Calculated properties

* Cs2SnBrCl3I2 (space group Fmm2): r2SCAN unit cell volume 1361 Å³, number of formula units Z 4
* Al1 P1 Pb1 (space group P3m1, no. 156): PBEsol unit cell volume 151.9 Å³, number of atoms in the cell 6, volume per atom 25.32 Å³
* In5PAsSb3 (space group R3m): HSE06 unit cell volume (hexagonal axes) 953.8 Å³, number of formula units Z 3
* Cs2 Hg1 O2 (space group I4/mmm, no. 139): r²SCAN+rVV10 unit cell volume (Z = 2) 274.0 Å³, volume per atom 27.40 Å³
* Ca2FeBiO6 (space group C2/m): r2SCAN (remark: not the ground state) unit cell volume (20 atoms) 251.1 Å³, volume per atom 12.55 Å³
* Si4 Ta1 Ti1 (space group F222, no. 22): r2SCAN unit cell volume (Z = 4) 340.6 Å³
* Au1 Bi1 O6 Sn2 (space group Pmm2, no. 25): PET-MAD-S 1.6 (machine-learned potential) unit cell volume (10 atoms) 135.2 Å³, volume per atom 13.52 Å³
* Al2 In1 P3 (space group Imm2, no. 44): PBEsol unit cell volume (Z = 2) 263.2 Å³, volume per atom 21.94 Å³
* FeB-type hafnium monosilicide: LDA unit cell volume 131.1 Å³, number of formula units Z 4
* Au1 Cd1 Na1 O2 (space group C2/m, no. 12): r²SCAN+rVV10 unit cell volume (Z = 4) 284.0 Å³, volume per atom 14.20 Å³
* Sc2Hf5O13 (space group P1): PBE unit cell volume 232.4 Å³, number of formula units Z 1, volume per atom 11.62 Å³
* Pt5 Ta1 (space group C2/m, no. 12): PBEsol unit cell volume 183.3 Å³, number of formula units Z 2
* Co1 Cu2 Ni5 (space group Pm, no. 6): PET-OMat-S (machine-learned potential) unit cell volume (8 atoms) 88.03 Å³
* Mn3 Pd1 (space group Pm-3m, no. 221): PBEsol (remark: not the ground state) unit cell volume 45.75 Å³, number of atoms in the cell 4, volume per atom 11.44 Å³
* Ag3 Pd1 (space group Pm-3m, no. 221): PBEsol unit cell volume (Z = 1) 64.13 Å³, volume per atom 16.03 Å³
* In3Se3S (space group R-3m): r2SCAN unit cell volume (hexagonal axes, Z = 6) 1124 Å³, volume per atom 26.76 Å³
* O6 Pd1 Ta2 (space group Immm, no. 71): r²SCAN+rVV10 unit cell volume 437.4 Å³, number of atoms in the cell 36
* As1 Ga3 Sb2 (space group P-3m1, no. 164): PET-MAD-S 1.6 (machine-learned potential) unit cell volume (Z = 1) 131.8 Å³
* N2 Sc1 Ti1 (space group R-3m, no. 166): r2SCAN unit cell volume (hexagonal axes) 123.5 Å³, number of formula units Z 3
* Ca1 Pd3 Si2 (space group C2/m, no. 12): r2SCAN unit cell volume (36 atoms) 604.4 Å³
* Ge2 Se1 Sn2 Te3 (space group P4mm, no. 99): PET-OMat-S (machine-learned potential) unit cell volume 234.1 Å³, number of atoms in the cell 8
* Nb1 Ta2 Te4 (space group Pm, no. 6): PBEsol unit cell volume 350.4 Å³, number of formula units Z 2, volume per atom 25.03 Å³
* Mo1 O6 W1 (space group P1, no. 1): r2SCAN unit cell volume (16 atoms) 215.7 Å³, volume per atom 13.48 Å³
* chalcocyanite (copper sulfate): PET-OMATPES (a learned potential that was trained on r²SCAN), at its own relaxed structure and not DFT's unit cell volume 269.3 Å³, number of formula units Z 4
* Cu1 Ni1 Sn4 (space group P4/mmm, no. 123): PBEsol unit cell volume (6 atoms) 124.4 Å³
* indium vanadate (space group Cmcm, no. 63): r2SCAN unit cell volume (Z = 4) 325.4 Å³
* Lu1 O1 Sn1 (space group P4/nmm, no. 129): SCAN+rVV10 unit cell volume (Z = 2) 112.5 Å³
* tin sesquiselenide (space group P-3m1, no. 164): rVV10 unit cell volume 137.1 Å³, number of formula units Z 1, volume per atom 27.42 Å³
* Rb1 Te4 Y1 (space group P4/nbm, no. 125): r²SCAN+rVV10 unit cell volume 420.6 Å³, number of formula units Z 2
* B1 F5 Pb1 (space group Pmn21, no. 31): WC unit cell volume (14 atoms) 170.5 Å³
* Hf3 Se8 Ti1 (space group P2/m, no. 10): rev-vdW-DF2 unit cell volume 288.2 Å³, number of formula units Z 1
* Nb4VC5 (space group R-3m): PBEsol unit cell volume (hexagonal axes) 317.3 Å³, number of atoms in the cell 30